Calculated properties

With DFT-r2SCAN, we obtain for Cu2SbTeSe2 (Imm2) a net spin moment of 0.00 Bohr magnetons per atom.
Calculations on monoclinic LaTaO4(100) on top of cubic ZnS(110) with r2SCAN+rVV10 yield an ideal work of separation (W_sep) of 1.05 J m⁻², a shortest interatomic distance across the interface of 1.99 Å and an interface dipole of -2.36 eV.
Calculations on Co2NiCuAl4 (Pmm2) with r2SCAN+SOC yield a DOS within ~0.4 eV of E_F of 0.382 states/eV per atom.
With r2SCAN+rVV10, we obtain for the (110) Pd4P surface (I4_1/a) (film thickness 3.6 Å) a surface energy per unit area of 1.61 J m⁻².